First-principles data

MACE-MPA-0+D3(BJ) (machine-learned potential) predicts that a two-dimensional (2D) nanosheet of Nb2Sn3S6Se4 (Cm) (2 layers) has a cleavage energy of 0.44 J m-2.